Al5Si (space group Cmmm) was studied in r²SCAN, where its formation energy from the elements equals 0.10 eV/atom.
Sm3Rh4Ge13 (space group Pm-3n) was studied in r²SCAN, where its Rh-site Vzz equals 3.32 ×10²¹ V/m² and its asymmetry parameter η of the Rh EFG tensor equals 0.00.
Within r²SCAN+U, Mg2NiNb2O8 (space group C2/c) is found to have a F_vib(50 K) of 72 meV per atom, a F_vib(100 K) of 71 meV per atom, a F_vib(200 K) of 64 meV per atom, a F_vib(298 K) of 50 meV per atom, a F_vib(600 K) of -27 meV per atom and a F_vib(1000 K) of -185 meV per atom.
Within r²SCAN, NiZn2Si2 (space group C2/m) is found to have a density of states at the Fermi level of 0.23 per eV per atom.
A hydrogen interstitial defect in GeO (germanous oxide) (space group Pca21) (in the growth regime where the defect forms most readily) was studied in r²SCAN+rVV10 with HSE06 band edges (remark: further charges may be stable), where its defect formation energy ΔHD,q (q = +1, EF = EV) equals 0.71 eV and its defect formation energy ΔHD,q (q = -1, EF = EV) equals 3.03 eV.
Experiment gives CuInS2 (chalcopyrite, I-42d) a density of 4.75 g/cm³. Within r²SCAN, CuInS2 (copper indium disulfide) (space group Pna21) is found to have a ΔE_hull of 0.0 meV per atom, a crystal binding energy relative to isolated atoms of 3.69 eV/atom and a crystal density of 4.74 g cm⁻³.
Within r²SCAN, BaRh2Ge4S6 (space group Pbca) is found to have an electron effective mass me* along the a direction of 0.47 m0, a c-axis electron effective mass of 0.81 m0 and an electron mass parallel to the b-axis of 1.1 m0.
Within r²SCAN+rVV10, P63/mmc La(0001) on top of R-3 NiTiO3(0001) (remark: this method failed a lab check: work of separation) is found to have a work of separation of 2.66 J/m2.
Within r²SCAN, LuNiGe3 (space group Cmmm) is found to have a formation energy from the elements of -0.52 eV/atom.
LaNi2Pt3 (space group P6/mmm) was studied in r²SCAN, where its abs. cross section per particle volume (small sphere in water, 400–700 nm) equals 15 μm²/μm³ and its abs. cross section per particle volume (small sphere in water, 700–1350 nm) equals 3.6 μm²/μm³.
Sc6BC (space group P2/m) (1/1 SL) was studied in MGGAC (remark: doubtful: the average over energy may be far from the value at the Fermi level itself, and can even change the other way), where its mean density of states in a window of roughly ±0.4 eV centred on EF equals 0.895 states/eV per atom.
Within HSE06 with spin–orbit coupling, p-type conduction in Li3AuO3 (space group P42/mnm) is found to have a Seebeck coefficient S at T = 600 K and doping concentration 1e+18 cm⁻³ of 719 uV/K, a Seebeck coefficient S at T = 600 K and doping concentration 1e+19 cm⁻³ of 521 uV/K, a Seebeck coefficient S at T = 600 K and doping concentration 1e+20 cm⁻³ of 324 uV/K and a Seebeck coefficient S at T = 600 K and doping concentration 1e+21 cm⁻³ of 135 uV/K.
Within r²SCAN, Mg2SnSe4 (space group I-42m) is found to have a formation energy from the elements of -0.99 eV/atom.
Pd8GaSi2 (space group C2/m) was studied in r²SCAN, where its worst-axis resistivity scaling figure of merit ρ0 × λ equals 15.3 ×10⁻¹⁶ Ω m².
the pyrite platinum diphosphide (100) surface (terminated by P over Pt) was studied in r²SCAN, where its energy of filled surface states above the top of the valence band equals 0.36 eV, its lowest empty surface level below the bottom of the conduction band equals 0.77 eV and its mean of the two principal surface stresses (tension positive) equals -0.7 N/m.
BeZnSi2P4 (space group C2) was studied in sX-LDA, where its calculated E_gap equals 1.61 eV.